trigonal Y2SbI2 (P-3m1, no. 164); r2SCAN+rVV10; unit-cell volume 172.1 Å³; number of atoms in the cell 5